r2SCAN meta-GGA gives Ti2TaSi2 (titanium tantalum silicide) (P4/mbm, tetragonal) an elastic constant (C11) of 376 GPa, an elastic constant (C12) of 93.1 GPa, an elastic constant (C13) of 113 GPa, an elastic constant (C33) of 224 GPa, an elastic constant (C44) of 132 GPa and an elastic constant (C66) of 123 GPa.
r2SCAN meta-GGA gives intermetallic Y2Sc3Sn4 (P2_1/c, monoclinic) an elastic constant (C44) of 42.9 GPa, an elastic constant (C55) of 37.6 GPa, an elastic constant (C66) of 55.8 GPa, an elastic constant (C15) of 6.3 GPa, an elastic constant (C25) of -4.8 GPa and an elastic constant (C35) of 8.1 GPa.
r2SCAN meta-GGA gives MgCrB4 (P6/mmm) an elastic constant (C11) of 522 GPa, an elastic constant (C12) of 59.5 GPa, an elastic constant (C13) of 22.2 GPa, an elastic constant (C33) of 354 GPa and an elastic constant (C44) of 99.5 GPa.
r2SCAN meta-GGA gives intermetallic Ba3SrMg (C2/m, monoclinic) an elastic constant (C44) of 8.8 GPa, an elastic constant (C55) of 8.0 GPa, an elastic constant (C66) of 7.3 GPa, an elastic constant (C15) of -2.5 GPa, an elastic constant (C25) of -0.6 GPa and an elastic constant (C35) of 4.1 GPa.
r²SCAN+rVV10 predicts that Ag2CuSnSe3S (Cm, monoclinic) has an elastic constant (C11) of 81.2 GPa, an elastic constant (C12) of 39.7 GPa, an elastic constant (C13) of 58.1 GPa, an elastic constant (C22) of 83.6 GPa, an elastic constant (C23) of 59.0 GPa and an elastic constant (C33) of 84.3 GPa.
r2SCAN meta-GGA gives Zr3InN (zirconium indium nitride) (Cmcm, orthorhombic) an elastic constant (C11) of 260 GPa, an elastic constant (C12) of 89.5 GPa, an elastic constant (C13) of 98.4 GPa, an elastic constant (C22) of 174 GPa, an elastic constant (C23) of 94.0 GPa and an elastic constant (C33) of 233 GPa.
r²SCAN+rVV10 gives C8H18N2O4 (P-1, triclinic) an elastic constant (C44) of 8.1 GPa, an elastic constant (C55) of 11.9 GPa, an elastic constant (C66) of 5.8 GPa, an elastic constant (C14) of -0.8 GPa, an elastic constant (C15) of -0.6 GPa and an elastic constant (C16) of -1.5 GPa.
r2SCAN meta-GGA predicts that intermetallic Ba3Zn2In2 (C2/m, monoclinic) has an elastic constant (C44) of 21.5 GPa, an elastic constant (C55) of 16.4 GPa, an elastic constant (C66) of 8.3 GPa, an elastic constant (C15) of 1.2 GPa, an elastic constant (C25) of -0.7 GPa and an elastic constant (C35) of 0.4 GPa.
r²SCAN+rVV10 predicts that C15H15NO2 (P-1, triclinic) has an elastic constant (C45) of 5.5 GPa, an elastic constant (C46) of 3.6 GPa and an elastic constant (C56) of 3.1 GPa.
r2SCAN meta-GGA gives intermetallic NbMnGa (Imma, orthorhombic) an elastic constant (C11) of 282 GPa, an elastic constant (C12) of 62.6 GPa, an elastic constant (C13) of 72.8 GPa, an elastic constant (C22) of 284 GPa, an elastic constant (C23) of 81.0 GPa and an elastic constant (C33) of 284 GPa.
r²SCAN+rVV10 predicts that Cs2YbBr2F2 (I4/mmm, tetragonal) has an elastic constant (C11) of 58.6 GPa, an elastic constant (C12) of 32.8 GPa, an elastic constant (C13) of 6.4 GPa, an elastic constant (C33) of 46.4 GPa, an elastic constant (C44) of 5.2 GPa and an elastic constant (C66) of 32.4 GPa.
r²SCAN+rVV10 gives TaSeS (R3m) an elastic constant (C11) of 184 GPa, an elastic constant (C12) of 58.9 GPa, an elastic constant (C13) of 7.4 GPa, an elastic constant (C33) of 48.2 GPa, an elastic constant (C44) of 10.7 GPa and an elastic constant (C14) of 2.3 GPa.
r2SCAN meta-GGA gives SrCaMgSi2O7 (P21) an elastic constant (C46) of 1.9 GPa.
r2SCAN meta-GGA predicts that intermetallic Y2Cu2Al (Immm, orthorhombic) has an elastic constant (C44) of 27.9 GPa, an elastic constant (C55) of 29.9 GPa and an elastic constant (C66) of 63.0 GPa.
r²SCAN+rVV10 gives C34H20CaO8 (P-1) an elastic constant (C11) of 19.0 GPa, an elastic constant (C12) of 13.8 GPa, an elastic constant (C13) of 31.9 GPa, an elastic constant (C22) of 16.0 GPa, an elastic constant (C23) of 34.0 GPa and an elastic constant (C33) of 94.4 GPa.
r²SCAN+U+rVV10 predicts that C2H12Fe2N2O10P2 (P2_1/c, monoclinic) has an elastic constant (C44) of 23.0 GPa, an elastic constant (C55) of 22.3 GPa, an elastic constant (C66) of 34.1 GPa, an elastic constant (C15) of 8.5 GPa, an elastic constant (C25) of 4.6 GPa and an elastic constant (C35) of 17.4 GPa.